DFT results

tetragonal LuB₂C₂ [I4/mcm]
functional: r2SCAN
unit-cell volume: 194.4 Å³
number of atoms in the cell: 20

Lu2SiSe [R-3m]
functional: MACE-MPA-0 (machine-learned potential)
cell volume V (hexagonal axes, Z = 3): 276.4 Å³
volume per atom: 23.03 Å³